{"compound": "Li2BaAsP", "space_group": "I4mm", "method": "r²SCAN", "valence-band hole effective mass within the ab plane [m0]": 0.63, "m_h* along c [m0]": 0.39}
{"compound": "Cr2MoSiO6", "space_group": "P1", "method": "r2SCAN+U", "m*_h (18° off [1−11]) [m0]": 1.2, "m*_h (19° off [10−1]) [m0]": 3.7, "m*_h (7° off [110]) [m0]": 4.3}
{"compound": "C24H26Cl2CoN4O16", "space_group": "P-1", "method": "r2SCAN+rVV10", "hole effective mass along [010] [m0]": 1.7}
{"compound": "Rb2VCl4F2", "space_group": "C2/m", "method": "r2SCAN+U+rVV10", "hole effective mass along [010] [m0]": 9.3, "hole effective mass perpendicular to the ab plane [m0]": 12, "a-axis hole effective mass [m0]": 48}
{"compound": "C6H13O3P", "space_group": "P2_1/m", "method": "r2SCAN+rVV10", "m_h* along c [m0]": 1.6, "hole effective mass along [010] [m0]": 8.9}
{"compound": "Cs2LiAg3F12", "space_group": "R-3", "method": "r²SCAN", "valence-band hole effective mass within the ab plane [m0]": 3.9, "m_h* along c [m0]": 18}
{"compound": "C12H10CdCl2N6S2", "space_group": "P2/c", "method": "r2SCAN+rVV10", "hole effective mass along [010] [m0]": 2.5, "hole effective mass at 13° from the a axis [m0]": 31}
{"compound": "K6Na3AlSb4", "space_group": "P6_3/mmc", "method": "r2SCAN+rVV10", "valence-band hole effective mass within the ab plane [m0]": 12, "m_h* along c [m0]": 0.35}
{"compound": "Gd7RuI12", "space_group": "R-3", "method": "r2SCAN+rVV10", "valence-band hole effective mass within the ab plane [m0]": 9.4, "m_h* along c [m0]": 11}
{"compound": "Sc3(SeO3)4F", "space_group": "P63", "method": "r²SCAN", "valence-band hole effective mass within the ab plane [m0]": 14, "m_h* along c [m0]": 7.9}
{"compound": "Na2Co5Mo4O16Cl4", "space_group": "P-1", "method": "r2SCAN+U", "m*_h (3° off [1−10]) [m0]": 3.2, "m*_h (25° off [110]) [m0]": 3.5, "effective hole mass along a direction tilted 5° from the c axis [m0]": 5.5}
{"compound": "LaAc2P3", "space_group": "Immm", "method": "r2SCAN+rVV10", "hole effective mass along [010] [m0]": 0.40, "a-axis hole effective mass [m0]": 0.41, "m_h* along c [m0]": 0.43}
{"compound": "FrAgF5", "space_group": "Immm", "method": "r²SCAN", "a-axis hole effective mass [m0]": 0.043, "m_h* along c [m0]": 17, "hole effective mass along [010] [m0]": 35}
{"compound": "NpOBr", "space_group": "R-3m", "method": "r2SCAN+rVV10", "valence-band hole effective mass within the ab plane [m0]": 8.0, "m_h* along c [m0]": 18}
{"compound": "Mg3Ti2O7", "space_group": "Cmc2_1", "method": "r²SCAN", "a-axis hole effective mass [m0]": 0.89, "hole effective mass along [010] [m0]": 3.5, "m_h* along c [m0]": 8.1}
{"compound": "BaSr2Mn2Si4O14", "space_group": "C2", "method": "r2SCAN+U", "effective hole mass along a direction tilted 4° from the c axis [m0]": 4.6}
{"compound": "TiC2N6H12F6", "space_group": "C2/m", "method": "r2SCAN+rVV10", "hole effective mass along [010] [m0]": 1.4, "m_h* along c [m0]": 2.1}
{"compound": "K2TlRhCl6", "space_group": "R-3", "method": "r2SCAN+rVV10", "valence-band hole effective mass within the ab plane [m0]": 4.0, "m_h* along c [m0]": 3.5}
{"compound": "Gd2YTaO7", "space_group": "Cmcm", "method": "r²SCAN", "a-axis hole effective mass [m0]": 1.1, "hole effective mass along [010] [m0]": 2.9, "m_h* along c [m0]": 3.5}
{"compound": "SrNiO3", "space_group": "P6_3mc", "method": "r2SCAN+U", "valence-band hole effective mass within the ab plane [m0]": 1.6, "m_h* along c [m0]": 2.9}
{"compound": "InIrSe3", "space_group": "R-3", "method": "r²SCAN", "valence-band hole effective mass within the ab plane [m0]": 1.0, "m_h* along c [m0]": 1.2}
{"compound": "C16H18ClNO2", "space_group": "P2_1", "method": "r2SCAN+rVV10", "hole effective mass along [010] [m0]": 26}
{"compound": "BaSbTe2F", "space_group": "P4/nmm", "method": "r2SCAN+rVV10", "valence-band hole effective mass within the ab plane [m0]": 0.057, "m_h* along c [m0]": 7.6}
{"compound": "Mn2ScS4", "space_group": "P41", "method": "r²SCAN", "valence-band hole effective mass within the ab plane [m0]": 18, "m_h* along c [m0]": 4.3}